At the r2SCAN+DMFT at 600 K with a fixed double counting level, divanadium carbide (V2C) [#164] shows a magnetic-ion contribution to the states at the poorer edge of the DMFT gap (0 if there is no gap or a wide band sets it) of 0.00 % and an electronic heat capacity coefficient by DMFT of 2.76 mJ/(mol K²). In experiments on VC0.5 (alloy, orthorhombic, Pbcn), the Sommerfeld coefficient is 2.27 mJ/(mol K²).